At the DFT (r2SCAN) level, LiAc2IrO6 (P21/c) shows a 6d-projected electron count per Ac site in the occupied bands of 1.0, a band center ε_6d − E_F of occupied Ac states of -4.10 eV, a 5f-projected electron count per Ac site in the occupied bands of 0.4, a band center ε_5f − E_F of occupied Ac states of -3.73 eV, a 5d-projected electron count per Ir site in the occupied bands of 6.3 and a band center ε_5d − E_F of occupied Ir states of -4.75 eV. According to DFT (r2SCAN), CuAl2Si2O7F2 (Pnma) has a distance to the convex hull of 7 meV per atom, a cohesive energy E_c of 5.96 eV per atom and a volumetric mass density of 3.63 g/cm3. At the DFT (r2SCAN) level, Fe2IrZr3 (P4/mmm, no. 123) shows an atomic volume of 17 A^3/atom. According to r2SCAN + SOC, S4ScTa (P2/m, no. 10) has a magnitude of the valence-band spin splitting of 0.00 meV, a valence-band spin-splitting coefficient α of 0.00 eV Å, a conduction-band spin splitting Δ_c of 0.00 meV and a k-linear conduction-band spin-splitting coefficient of 0.00 eV Å. At the DFT (r2SCAN) level, BaO8PdV2 (P-3, no. 147) (-2% biaxial strain in the (11-20) plane) shows an atomic volume of 14 A^3/atom. At the r2SCAN shifted to the HSE06 gap level, Bi3FO4 (P2/c, no. 13) shows a refractive index in the long-wavelength limit of 2.13, an optical dielectric constant of 4.54, a real part of the complex refractive index at 589 nm of 2.21, a Δn(λ → ∞) of 0.069, an optical birefringence at 589 nm of 0.079 and an Abbe number V_d of 20. According to DFT (r2SCAN), BiPd2O4 (I41/a) has a Bi-site V_zz of 16.1 ×10²¹ V/m², a η of the EFG at Bi of 0.00, a size of the Bi NMR quadrupolar coupling C_Q of 164 MHz, a maximum bismuth nuclear quadrupole resonance (NQR) frequency of 27.4 MHz, an O-site V_zz of -4.57 ×10²¹ V/m² and a η of the EFG at O of 0.83. According to DFT (r2SCAN), KCaP3O9 (P-6c2) has an ab-plane hole mass of 13 m_0 and a c-axis hole mass m_h,c of 1.9 m_0. At the DFT (r2SCAN) level, the Pt4Sb3Sc4Te (1 1 1) surface (P-43m, no. 215) shows a specific surface energy of 1.1 J m⁻². According to DFT (PBEsol), Ca2InSbO6 (C2/m) (-1.6% biaxial strain in the (100) plane) has an energy relative to the unstrained structure of 6.065 meV per atom and an average in-plane normal stress (+ tensile, − compressive) of -4.870 GPa. At the r2SCAN + SOC level, KLaS4 (P4/nbm, no. 125) shows a magnitude of the valence-band spin splitting of 0.00 meV, a valence-band spin-splitting coefficient α of 0.00 eV Å, a conduction-band spin splitting Δ_c of 0.00 meV and a k-linear conduction-band spin-splitting coefficient of 0.00 eV Å. According to r2SCAN+rVV10, cubic BAs(110) covered by cubic Pd(110) (remark: this method failed a lab check: work of separation) has a separation work of 2.75 J m⁻². According to DFT (r2SCAN), AgNi6Sc12 (Im-3, no. 204) has a size of the Ni NMR quadrupolar coupling C_Q of 28.3 MHz, a maximum nickel nuclear quadrupole resonance (NQR) frequency of 15.8 MHz and an Ag-site V_zz of 0.00 ×10²¹ V/m². According to DFT (r2SCAN), K2MnS4Zn2 (C2/m, no. 12) has a distance to the convex hull of 40 meV per atom, a cohesive energy E_c of 3.34 eV per atom and a volumetric mass density of 3.26 g/cm3. At the r2SCAN+U and HSE06 level, CoF6MgZn (P-31c, no. 163) shows a highest infrared-active longitudinal optical mode frequency of 547 cm-1. According to DFT (r2SCAN), CsCl-type CoTi has a maximum local moment m_max of 1.40 μ_B, a magnetization of 0.39 T, a modulus of the electron spin polarization P(E_F) of 66 % and an energy change from FM to the most stable non-FM ordering of 83.8 meV per magnetic atom. At the DFT (r2SCAN) level, Ca3Mg5 (Cmmm, no. 65) shows an interband part of Im ε(ω) at a photon energy of 0.5 eV of 87, an interband part of Im ε(ω) at a photon energy of 0.75 eV of 27, an interband part of Im ε(ω) at a photon energy of 1 eV of 19, an interband part of Im ε(ω) at a photon energy of 1.25 eV of 11, an interband part of Im ε(ω) at a photon energy of 1.5 eV of 11 and an interband part of Im ε(ω) at a photon energy of 2 eV of 9.1. According to r2SCAN+rVV10, C17H11N3O3 (P2_1, no. 4) has a distance to the convex hull of 279 meV per atom, a cohesive energy E_c of 5.38 eV per atom and a volumetric mass density of 1.61 g/cm3. According to r2SCAN+U, LaFe3(BO3)4 (R32) (at 300 K) has a cubic force at classical thermal amplitudes (% of harmonic) of 13, a four-phonon share of heat-carrying phonon scattering in per cent of 16 and a coherence contribution to lattice thermal conductivity in percent of 13. According to r2SCAN + SOC, Ca2MgGe2O7 (P-421m) has a magnitude of the valence-band spin splitting of 4 meV and a conduction-band spin splitting Δ_c of 0.00 meV. At the hybrid DFT (HSE06) level, a P vacancy in AuK5P2 (P6_3/mmc, no. 194) shows an ε(+/0) − E_v of 1.14 eV and an E_c − ε(+/0) of 0.09 eV. According to HSE12s, MgPd2Pt (P4/mmm, no. 123) has a lowest zone-center optical phonon frequency (negative if imaginary) of 121.0 cm-1. At the DFT (r2SCAN) level, AlCu2Li (P6_3/mmc, no. 194) shows a magnetic moment per atom of 0.0 Bohr magnetons per atom. According to r2SCAN+DMFT at 600 K with a fixed double counting, paramagnetic, CoLa10NiSb11Th (P1, no. 1) (double counting: fixed, bands: r2scan, kelvin: 600) has a gap in the paramagnetic DMFT spectral function of 0.0 eV, a max. long-lived local moment m_z (DMFT, PM phase) of 0.64 μ_B and a largest DMFT instantaneous on-site magnetic moment (z component) of 1.42 μ_B.